triclinic BiIn3Sb2Te9 (P1), neutral Bi-on-In antisite (site 1 of 3), 30 atoms per supercell / rVV10 / near-Fermi-level density of states (DOS, window half-width ≈ 0.4 eV) 0.290 states/eV per atom
URuSi (Pnma) / N12 (remark: doubtful: the cells may be in different spin or electronic states, so their differences needn't come from the stated change) / near-Fermi-level density of states (DOS, window half-width ≈ 0.4 eV) 1.611 states/eV per atom
hexagonal Ta3Se4 (P63/m) / HSE06 / near-Fermi-level density of states (DOS, window half-width ≈ 0.4 eV) 0.247 states/eV per atom
tetragonal SrRhSn (P4/nmm) / HSE06 / near-Fermi-level density of states (DOS, window half-width ≈ 0.4 eV) 0.540 states/eV per atom
tetragonal Ti3MoRuCo (P4mm), neutral vacancy on the Ti sublattice (next to 4 Co, 4 Ru and 6 Ti), 24 atoms per supercell / HSE06 / near-Fermi-level density of states (DOS, window half-width ≈ 0.4 eV) 0.663 states/eV per atom / spin polarisation in the vicinity of the Fermi level -2.40 % / cell spin magnetic moment 1.681 μB / maximum site-projected spin moment 1.577 μB
trigonal RuGa2Al6 (P31m), neutral Ru-on-Al antisite (13-fold site), 27 atoms per supercell / PBEsol / near-Fermi-level density of states (DOS, window half-width ≈ 0.4 eV) 0.372 states/eV per atom
orthorhombic Ag14SnGe (Amm2), neutral vacancy on the Ag sublattice (site 4 of 7), 32 atoms per supercell / HISS / near-Fermi-level density of states (DOS, window half-width ≈ 0.4 eV) 0.243 states/eV per atom
TaSnSSe3, sheet / HSE06 / near-Fermi-level density of states (DOS, window half-width ≈ 0.4 eV) 0.270 states/eV per atom
hexagonal W3NbSe8 (P-6m2) / r²SCAN / near-Fermi-level density of states (DOS, window half-width ≈ 0.4 eV) 0.228 states/eV per atom
tetragonal LuCuAs2 (P4/nmm) / r2SCAN+rVV10 / near-Fermi-level density of states (DOS, window half-width ≈ 0.4 eV) 0.223 states/eV per atom
Y2Cu3Zn4Al (P-4m2) / optB88-vdW / near-Fermi-level density of states (DOS, window half-width ≈ 0.4 eV) 0.551 states/eV per atom
Pd5Si (Cmcm), neutral O interstitial, 36-atom cell / r²SCAN / near-Fermi-level density of states (DOS, window half-width ≈ 0.4 eV) 0.643 states/eV per atom
trigonal Mg3Ir2ZnSi2 (P3m1) / r²SCAN / near-Fermi-level density of states (DOS, window half-width ≈ 0.4 eV) 0.247 states/eV per atom
Zr2Si (I4/mcm), Li substituting for Zr, 1 in 16 / optB88-vdW / near-Fermi-level density of states (DOS, window half-width ≈ 0.4 eV) 0.708 states/eV per atom
cubic nickel germanide (Pm-3m) / PBEsol / near-Fermi-level density of states (DOS, window half-width ≈ 0.4 eV) 0.501 states/eV per atom / ω_max(Γ) of the simulation cell 208.7 cm⁻¹
cubic BaRhSi (P213), ε_biax = -3% in the (110) plane, all other strains zero / LDA / near-Fermi-level density of states (DOS, window half-width ≈ 0.4 eV) 0.699 states/eV per atom
Sc2Co3Sn2 (Cm) / LDA / near-Fermi-level density of states (DOS, window half-width ≈ 0.4 eV) 0.871 states/eV per atom
Nb2RuCu3 (P63/mmc), on the lattice of Nb2RuAl3 / r²SCAN / near-Fermi-level density of states (DOS, window half-width ≈ 0.4 eV) 1.173 states/eV per atom
rhombohedral Fe3AlN4 (R3m), neutral vacancy on the Al sublattice, 32 atoms per supercell / LAK (remark: doubtful) / near-Fermi-level density of states (DOS, window half-width ≈ 0.4 eV) 0.447 states/eV per atom / spin polarisation in the vicinity of the Fermi level -7.92 % / cell spin magnetic moment 16.6 μB / maximum site-projected spin moment 3.310 μB
hexagonal Ti4C2GeSn (P-6m2), Zn-on-Sn substitution, sublattice concentration 1/4 / optB86b-vdW / near-Fermi-level density of states (DOS, window half-width ≈ 0.4 eV) 0.422 states/eV per atom
MgPt6Bi (P4/mmm), neutral Mg vacancy, 32-atom cell / HSEsol / near-Fermi-level density of states (DOS, window half-width ≈ 0.4 eV) 0.460 states/eV per atom
majindeite (Mg2Mo3O8), W-on-Mo substitution, sublattice concentration 1/6 / r²SCAN (remark: doubtful: a label or description may not fit the structure that was computed) / near-Fermi-level density of states (DOS, window half-width ≈ 0.4 eV) 0.040 states/eV per atom
hexagonal Zr6CoIn2 (P-62m), Mg-on-In substitution, doped with 16.7% magnesium / PBEsol / near-Fermi-level density of states (DOS, window half-width ≈ 0.4 eV) 1.131 states/eV per atom
trigonal W5AlN6 (P3m1) / r²SCAN / near-Fermi-level density of states (DOS, window half-width ≈ 0.4 eV) 0.540 states/eV per atom / GH 78.69 GPa / aggregate Young's modulus Y (VRH) 216.9 GPa / C11 363.0 GPa / C12 234.6 GPa / C13 226.1 GPa